DFT results

Compound	Symmetry	Functional	Volume of the unit cell (Z = 4) [Å³]	Volume per atom [Å³]
Be2CuNi	Fm-3m	r²SCAN	145.9	9.120